Computed values

At the r2SCAN level, ordered VW2.5Mo0.5 in Pbam shows a plasma frequency ωp of 6.20 eV, a r.m.s. Fermi speed of 7.75 ×10⁵ m/s, a ρλ of 10.8 ×10⁻¹⁶ Ω m², a smallest principal plasma frequency of 5.87 eV, a plasma frequency along the direction where it is highest of 6.40 eV and a ρλ product along the best axis of 10.2 ×10⁻¹⁶ Ω m².
At the r²SCAN+rVV10 shifted to the HSE06 gap level, C4H16As2N2O8 in P21/c shows a direct absorption edge (α = 1 μm⁻¹) of 6.75 eV, a calculated energy difference ΔE (absorption onset minus band gap) of 0.32 eV, a direct absorption edge (α = 10 μm⁻¹) of 7.32 eV, a direct-transition absorption coefficient α(589 nm) of 0.00 per μm and a theoretical maximum power conversion efficiency of a 0.5 μm thick solar cell from direct absorption of 0.0 %.